crystal & space group & theory & remark & result \\
\hline
CaCu$_2$Si$_2$N & Fmmm & HSE12 & - & cell volume V (Z = 4) 355.9 Å³ \\
Zn$_4$Se$_3$Te & Amm2 & PBEsol & - & cell volume V (16 atoms) 380.3 Å³ \\
W$_2$CuPt & Pmm2 & EAM (force field) & - & cell volume V 62.26 Å³; number of atoms in the cell 4; volume per atom 15.56 Å³ \\
NiPt$_3$Cu$_{12}$ & Im-3m & PBEsol & - & cell volume V (32 atoms) 385.5 Å³ \\
β-Cr2N & P-31m & PBE & - & cell volume V (Z = 3) 87.07 Å³ \\
Zr$_6$ZnBi$_2$ & P-62m & PBEsol & - & cell volume V (9 atoms) 197.7 Å³ \\
In$_3$BP$_3$As & Amm2 & LDA & - & cell volume V (16 atoms) 347.7 Å³ \\
Ba$_{10}$Ru$_2$O$_{13}$ & Cmmm & r2SCAN & - & cell volume V (50 atoms) 944.0 Å³ \\
platinum digermanide & Pnnm & LDA & - & cell volume V (Z = 2) 102.4 Å³; volume per atom 17.07 Å³ \\
NaMn$_2$F$_6$ & C2 & r²SCAN+U & - & cell volume V (Z = 2) 223.4 Å³ \\
RaGaBO$_4$ & I-4 & r2SCAN & - & cell volume V (Z = 2) 200.6 Å³ \\
Y$_3$InN & Pm-3m & PET-OMAD-S (machine-learned potential) & - & cell volume V 107.8 Å³; number of formula units Z 1; volume per atom 21.56 Å³ \\
PCl$_3$·H$_2$O & P2$_1$ & r²SCAN+D4 & - & cell volume V 286.0 Å³; number of atoms in the cell 14 \\
CdInPSe & R3m & r²SCAN+D4 & - & cell volume V (hexagonal axes) 322.6 Å³; number of formula units Z 3 \\
Ta$_3$MoS$_6$ & P6$_3$/mcm & r²SCAN+rVV10 & - & cell volume V 352.6 Å³; number of formula units Z 2 \\
FeAsF$_6$ & R-3 & PBEsol & not the ground state; doubtful: two programs disagree under PBEsol & cell volume V (hexagonal axes) 336.6 Å³; number of formula units Z 3 \\